Compound & Symmetry & Case & Functional & Remark & Static ε_r & measured \\
\hline
ZnBe₃Te₄ & P-43m & - & r2SCAN+D3(BJ)-ATM & - & 9 & - \\
VSc₂MgO₆ & P1 & - & r2SCAN+U and HSE06 & - & 19 & - \\
PZO (PbZrO₃) & P2₁/m & at p = 12 GPa & r²SCAN & - & 24 & PbZrO3 (phase not stated) at ambient pressure: static permittivity = 80 (ceramic, 298 K, small AC field, antiferroelectric) \\
Sr₃BrCl₅ & Amm2 & - & r²SCAN & - & 9 & - \\
potassium octafluorotantalate (K₃TaF₈) & P6₃mc & - & r²SCAN & - & 6 & - \\
InBiSr₂S₅ & Cmc2₁ & - & r2SCAN and r2SCAN+rVV10 & - & 24 & - \\
Cu3CoF8 & P1 & - & r2SCAN+U and HSE06 & - & 6 & - \\
Cs2Na2HgSb2 & R-3m & - & BLYP+D3(BJ) & doubtful & 9 & - \\
CsCaN₃O₆ & R3 & - & r²SCAN & - & 5 & - \\
wurtzite-derived Mg₂PN₃ & - & - & r²SCAN & - & 9 & - \\
LiSrCoF6 & P21/c & - & r2SCAN+U and HSE06 & - & 7 & - \\
RaAg₂SiS₄ & I-42m & - & r²SCAN & - & 10 & - \\
diopside (calcium magnesium metasilicate) & C2/c & - & r²SCAN & - & 8 & static permittivity = 8.3 (monoclinic C2/c, ceramic, at 8-12 GHz, corrected for porosity) \\
CuBaF₅ & Immm & - & r²SCAN & - & 10 & - \\
Ruddlesden-Popper Ba2SnO4 & I4/mmm & - & r2SCAN+D3(BJ) & - & 17 & - \\
Al₄GaPAs₄ & Imm2 & - & GGA-PBEsol & - & 12 & - \\